tetragonal Yb-Ga-Al compound YbGa2Al2(103) slab in I4/mmm, outermost layer Al, subsurface Ga by DFT-r2SCAN => γ_surf 0.81 J/m²
MgNi4P2 in R-3m, (11-20) surface, 9.4 Å film by SevenNet-0 (machine-learned potential) => γ_surf 1.29 J/m²